Computed values

Formula & Symmetry & System & Theory & Remark & Formation energy with the Fermi level at midgap [eV] \\
\hline
CsNO2 & P3121 & interstitial O, in equilibrium with the phases into which the crystal would decompose & r2SCAN with HSE06 band edges & - & 2.40 \\
α-PbO2-type MgF2 & - & sulfur-on-fluorine substitution, growth conditions giving the lowest defect formation energy & r2SCAN with HSE06 band edges & further charges may be stable & 3.13 \\
InN & F-43m & P on N's site, in equilibrium with the phases into which the crystal would decompose & r2SCAN with HSE06 band edges & - & 2.06 \\
Ca2AgBiS4 & Fmm2 & La on Ca's site, in the growth that favours it most & r2SCAN with HSE06 band edges & - & 0.48 \\
In4AsP3 & Amm2 & P vacancy, site 4d at 0 0.25 0.62, in the growth that favours it most & r2SCAN+rVV10 with HSE06 band edges & further charges may be stable & 1.75 \\
berlinite (AlPO4) & P3121 & interstitial Li, in the growth that favours it most & r2SCAN with HSE06 band edges & further charges may be stable & 0.36 \\
Y5ScN6 & No. 12 & scandium vacancy defect, growth conditions giving the lowest defect formation energy & r2SCAN with HSE06 band edges & - & 5.44 \\
kesterite-type Cu2ZnGeS4 & - & copper vacancy defect, growth environment most conducive to this defect, lattice site 2c (0, 0.5, 0.25) & r2SCAN with HSE06 band edges & - & -0.03 \\
Na3AsS3 & No. 198 & interstitial hydrogen, growth conditions giving the lowest defect formation energy & r2SCAN with HSE06 band edges & - & 1.59 \\
CsSmSiS4 & No. 19 & nitrogen-on-sulfur substitution, 4a site (0.11, 0.25, 0.85), most favorable growth conditions for the defect & r2SCAN+rVV10 with HSE06 band edges & - & 1.91 \\
Li4GeO4 & Cmcm & interstitial O, in the growth that favours it most & r2SCAN with HSE06 band edges & further charges may be stable & 2.79 \\
GaPoBr & No. 14 & tin-on-gallium substitution, growth conditions giving the lowest defect formation energy & r2SCAN+rVV10 with HSE06 band edges & - & 0.64 \\